Calculated properties

CaLa$_{7}$Sc$_{8}$O$_{24}$ in Pm; r2SCAN meta-GGA; average Bader volume per Ca atom 12.5 Å³; average Bader volume per La atom 18.0 Å³; average Bader volume per Sc atom 8.1 Å³; average Bader volume per O atom 13.6 Å³
EuCo$_{9}$Si$_{2}$ in I4$_{1}$/amd; r2SCAN meta-GGA; average Bader volume per Eu atom 16.6 Å³; average Bader volume per Co atom 12.1 Å³; average Bader volume per Si atom 11.6 Å³
Tl3Ce2VSe6 in C2/m; r²SCAN+rVV10; average Bader volume per Tl atom 30.4 Å³; average Bader volume per Ce atom 20.6 Å³; average Bader volume per V atom 12.3 Å³; average Bader volume per Se atom 32.1 Å³
C11H12N2O2 in P-1; r²SCAN+rVV10; average Bader volume per C atom 10.0 Å³; average Bader volume per H atom 6.5 Å³; average Bader volume per O atom 15.5 Å³; average Bader volume per N atom 10.8 Å³
LiBiO$_{2}$ in P4/nmm; r²SCAN+rVV10; average Bader volume per Li atom 2.9 Å³; average Bader volume per Bi atom 20.3 Å³; average Bader volume per O atom 15.8 Å³
Pr$_{2}$(I$_{2}$O$_{6}$)(IO$_{3}$)$_{4}$ in P2$_{1}$/c; r2SCAN meta-GGA; average Bader volume per Pr atom 16.7 Å³; average Bader volume per I atom 16.5 Å³; average Bader volume per O atom 15.3 Å³
Ce3N4 in R-3m; r2SCAN meta-GGA; average Bader volume per Ce atom 16.8 Å³; average Bader volume per N atom 14.2 Å³
Cs$_{2}$Rh$_{3}$S$_{4}$ in Fmmm; r²SCAN+rVV10; average Bader volume per Cs atom 34.6 Å³; average Bader volume per Rh atom 18.4 Å³; average Bader volume per S atom 25.4 Å³
AgBOF2 in P21/c; r2SCAN meta-GGA; average Bader volume per Ag atom 19.0 Å³; average Bader volume per B atom 1.1 Å³; average Bader volume per O atom 12.5 Å³; average Bader volume per F atom 12.9 Å³
ZnMnSnS$_{4}$ in Imma; r2SCAN meta-GGA; average Bader volume per Zn atom 14.0 Å³; average Bader volume per Mn atom 11.1 Å³; average Bader volume per Sn atom 14.6 Å³; average Bader volume per S atom 25.9 Å³
BiGaAlSe$_{4}$ in P4/nnc; r²SCAN+rVV10; average Bader volume per Bi atom 29.4 Å³; average Bader volume per Ga atom 13.7 Å³; average Bader volume per Al atom 6.2 Å³; average Bader volume per Se atom 34.3 Å³
LaY$_{3}$P$_{4}$ in Cmmm; r2SCAN meta-GGA; average Bader volume per La atom 21.1 Å³; average Bader volume per Y atom 15.4 Å³; average Bader volume per P atom 31.6 Å³